## MnAg7O2 (C2/m)
r2SCAN results
conventional cell volume (Z = 4): 609.2 Å³

## SrAl2ZrO6 (P4/mmm)
SevenNet-0 (machine-learned potential) results
unit-cell volume: 103.8 Å³
number of atoms in the cell: 10

## TiCu4As2P2 (P-3m1)
r2SCAN+rVV10 results
cell volume V: 554.4 Å³
number of atoms in the cell: 36
volume per atom: 15.40 Å³

## NaBaZrBiO6 (P4_2/mmc)
MACE-MPA-0 (machine-learned potential) results
cell volume (20 atoms): 302.6 Å³

## calcium titanium niobium oxide (Ca2TiNbO6) (P4/mmm)
SevenNet-0 (machine-learned potential) results
unit-cell volume (10 atoms): 125.6 Å³
volume per atom: 12.56 Å³

## Ga2PAs (R-3m)
PBEsol results
volume of the conventional unit cell (hexagonal axes): 210.7 Å³
number of formula units Z: 3

## intermetallic MgPd2 (Fd-3m)
r2SCAN results
cell volume: 404.9 Å³
number of atoms in the cell: 24

## hexagonal ZrP (P6_3/mmc)
r2SCAN results
volume of the conventional unit cell (8 atoms): 149.7 Å³